At the r2SCAN+rVV10 level, tetragonal Ba5Hf4S13(001) surface in I4/mmm, #139 (S termination above Ba) shows an empty surface states below conduction bottom of 0.15 eV and a tensile surface stress averaged over directions of 0.5 N/m.
According to r2SCAN meta-GGA, hexagonal Fe5Ga3C in P63/mcm, #193 has a net magnetic moment of 0.00 μB/atom.